DFT results

| Compound | Symmetry | Theory | Remark | Result |
|---|---|---|---|---|
| LiRaSb | P63/mmc | r2SCAN+rVV10 shifted to the HSE06 gap | - | calculated absorption onset relative to the band gap 0.06 eV; direct absorption onset at α = 10 μm⁻¹ 2.03 eV; α_direct at λ = 589 nm 14 per μm; η_max of an ideal 0.5 μm thick solar cell (direct transitions only) 30.7 % |
| CaLa2N4Th | I4/mmm | r2SCAN shifted to the HSE06 gap + SOC | - | calculated absorption onset relative to the band gap 0.78 eV; direct absorption onset at α = 10 μm⁻¹ 2.29 eV; α_direct at λ = 589 nm 7.9 per μm; η_max of an ideal 0.5 μm thick solar cell (direct transitions only) 17.1 % |
| TlMo2O2Cl7 | P-1 | r2SCAN+U+rVV10 shifted to the HSE06 gap | - | calculated absorption onset relative to the band gap 0.21 eV; direct absorption onset at α = 10 μm⁻¹ 3.58 eV; α_direct at λ = 589 nm 0.00 per μm; η_max of an ideal 0.5 μm thick solar cell (direct transitions only) 5.8 % |
| BaBi2MgSr | Cmc21 | r2SCAN+rVV10 shifted to the HSE06 gap | - | calculated absorption onset relative to the band gap 0.18 eV; direct absorption onset at α = 10 μm⁻¹ 1.88 eV; α_direct at λ = 589 nm 20 per μm; η_max of an ideal 0.5 μm thick solar cell (direct transitions only) 22.8 % |
| CsPuWO6 | Imma | r2SCAN shifted to the HSE06 gap | - | calculated absorption onset relative to the band gap 0.21 eV; direct absorption onset at α = 10 μm⁻¹ 3.01 eV; α_direct at λ = 589 nm 0.00 per μm; η_max of an ideal 0.5 μm thick solar cell (direct transitions only) 11.1 % |
| Cs2PuO5 | P4/mmm | r2SCAN+rVV10 shifted to the HSE06 gap | - | calculated absorption onset relative to the band gap 0.11 eV; direct absorption onset at α = 10 μm⁻¹ 3.44 eV; α_direct at λ = 589 nm 0.00 per μm; η_max of an ideal 0.5 μm thick solar cell (direct transitions only) 8.1 % |
| Li3Y3ZrSe8 | R-3m | r2SCAN shifted to the HSE06 gap | - | calculated absorption onset relative to the band gap 0.26 eV; direct absorption onset at α = 10 μm⁻¹ 2.94 eV; α_direct at λ = 589 nm 0.19 per μm; η_max of an ideal 0.5 μm thick solar cell (direct transitions only) 15.7 % |
| CuMnP2S6 | C2 | r2SCAN+rVV10 shifted to the HSE06 gap | - | calculated absorption onset relative to the band gap 0.10 eV; direct absorption onset at α = 10 μm⁻¹ 1.17 eV; η_max of an ideal 0.5 μm thick solar cell (direct transitions only) 28.3 % |
| As2Cd | P21/c | r2SCAN+rVV10 shifted to the HSE06 gap | - | calculated absorption onset relative to the band gap 0.03 eV; direct absorption onset at α = 10 μm⁻¹ 2.02 eV; α_direct at λ = 589 nm 12 per μm; η_max of an ideal 0.5 μm thick solar cell (direct transitions only) 19.4 % |
| Ag2MnS6Ti2 | P-31m | r2SCAN shifted to the HSE06 gap | - | calculated absorption onset relative to the band gap 0.28 eV; direct absorption onset at α = 10 μm⁻¹ 1.30 eV; α_direct at λ = 589 nm 29 per μm; η_max of an ideal 0.5 μm thick solar cell (direct transitions only) 23.2 % |
| BaNd2ZnS5 | I4/mcm | r2SCAN shifted to the HSE06 gap | 4f levels left out | calculated absorption onset relative to the band gap 1.05 eV; direct absorption onset at α = 10 μm⁻¹ 3.45 eV; α_direct at λ = 589 nm 0.00 per μm; η_max of an ideal 0.5 μm thick solar cell (direct transitions only) 5.1 % |
| LiRbS3Zr | P21/m | r2SCAN shifted to the HSE06 gap | - | calculated absorption onset relative to the band gap 0.19 eV; α_direct at λ = 589 nm 0.00 per μm; η_max of an ideal 0.5 μm thick solar cell (direct transitions only) 10.1 % |
| PtSc7Br12 | R-3 | r2SCAN+rVV10 shifted to the HSE06 gap | - | calculated absorption onset relative to the band gap 0.10 eV; direct absorption onset at α = 10 μm⁻¹ 1.73 eV; η_max of an ideal 0.5 μm thick solar cell (direct transitions only) 26.5 % |
| Cu3TiO4 | P2/m | r2SCAN+U shifted to the HSE06 gap | - | calculated absorption onset relative to the band gap 0.05 eV; direct absorption onset at α = 10 μm⁻¹ 2.36 eV; α_direct at λ = 589 nm 0.00 per μm; η_max of an ideal 0.5 μm thick solar cell (direct transitions only) 18.9 % |
| Ho4O4Se4Ti | C2/m | r2SCAN shifted to the HSE06 gap | 4f levels left out | calculated absorption onset relative to the band gap 0.12 eV; direct absorption onset at α = 10 μm⁻¹ 1.47 eV; α_direct at λ = 589 nm 5.7 per μm; η_max of an ideal 0.5 μm thick solar cell (direct transitions only) 28.4 % |
| chalcopyrite As2BeSi | - | r2SCAN shifted to the HSE06 gap | - | calculated absorption onset relative to the band gap 1.23 eV; direct absorption onset at α = 10 μm⁻¹ 3.32 eV; α_direct at λ = 589 nm 0.00 per μm; η_max of an ideal 0.5 μm thick solar cell (direct transitions only) 3.3 % |
| BaBr6K2 | P-1 | r2SCAN+rVV10 shifted to the HSE06 gap | - | calculated absorption onset relative to the band gap 0.00 eV; direct absorption onset at α = 10 μm⁻¹ 3.07 eV; α_direct at λ = 589 nm 0.00 per μm; η_max of an ideal 0.5 μm thick solar cell (direct transitions only) 3.8 % |
| NaO5UV | C2/c | r2SCAN+U shifted to the HSE06 gap | - | calculated absorption onset relative to the band gap 0.19 eV; direct absorption onset at α = 10 μm⁻¹ 2.32 eV; α_direct at λ = 589 nm 0.00 per μm; η_max of an ideal 0.5 μm thick solar cell (direct transitions only) 15.6 % |
| NaNdTe2 | R-3m | r2SCAN+rVV10 shifted to the HSE06 gap | 4f levels left out | calculated absorption onset relative to the band gap 1.03 eV; direct absorption onset at α = 10 μm⁻¹ 2.77 eV; α_direct at λ = 589 nm 0.00 per μm; η_max of an ideal 0.5 μm thick solar cell (direct transitions only) 4.6 % |
| CuO12V5 | C2 | r2SCAN+U shifted to the HSE06 gap | - | calculated absorption onset relative to the band gap 0.04 eV; direct absorption onset at α = 10 μm⁻¹ 1.87 eV; α_direct at λ = 589 nm 16 per μm; η_max of an ideal 0.5 μm thick solar cell (direct transitions only) 28.9 % |
| P2Se6Ti | Fdd2 | r2SCAN+rVV10 shifted to the HSE06 gap | - | calculated absorption onset relative to the band gap 0.02 eV; direct absorption onset at α = 10 μm⁻¹ 2.06 eV; α_direct at λ = 589 nm 12 per μm; η_max of an ideal 0.5 μm thick solar cell (direct transitions only) 23.5 % |
| GaP3Sr3 | Cmce | r2SCAN+rVV10 shifted to the HSE06 gap | - | calculated absorption onset relative to the band gap 0.37 eV; direct absorption onset at α = 10 μm⁻¹ 2.45 eV; α_direct at λ = 589 nm 4.2 per μm; η_max of an ideal 0.5 μm thick solar cell (direct transitions only) 22.1 % |
| Ag3Bi2K2Rb | R-3m | r2SCAN+rVV10 shifted to the HSE06 gap | - | calculated absorption onset relative to the band gap 0.04 eV; direct absorption onset at α = 10 μm⁻¹ 2.06 eV; α_direct at λ = 589 nm 17 per μm; η_max of an ideal 0.5 μm thick solar cell (direct transitions only) 30.5 % |
| GeSe2 | Ibam | r2SCAN+rVV10 shifted to the HSE06 gap | - | calculated absorption onset relative to the band gap 0.86 eV; direct absorption onset at α = 10 μm⁻¹ 3.07 eV; α_direct at λ = 589 nm 0.025 per μm; η_max of an ideal 0.5 μm thick solar cell (direct transitions only) 7.8 % |